Computed values

compound; symmetry; functional; result
YPt10Bi; Pmmm; DFT (r2SCAN); "average atomic basin volume of yttrium from Bader analysis 14.9 Å^3; average atomic basin volume of platinum from Bader analysis 18.2 Å^3; average atomic basin volume of bismuth from Bader analysis 21.4 Å^3"
La2Au3Zn6; P-62m; DFT (r2SCAN); "reflectance at 450 nm 58 %; reflectance at 550 nm 63 %; reflectance at 633 nm 67 %; reflectance at 650 nm 66 %"